When hexagonal Y<sub>10</sub>Sn<sub>3</sub>Te<sub>3</sub> [P-62m] is calculated with r2SCAN, the formation energy is -0.99 eV/atom.